First-principles data

Li4CaAs2 (P6_3/mmc, No. 194), temperature: 600, doping: 20
functional: DFT (r2SCAN)
complexity factor with 10²⁰ electrons per cm³ at 600 K: 3.9
ratio of the best axis's peak power factor with electrons at 600 K to the worst axis's at that doping: 2.2
complexity factor with 10²⁰ holes per cm³ at 600 K: 0.9
ratio of the best axis's peak power factor with holes at 600 K to the worst axis's at that doping: 2.1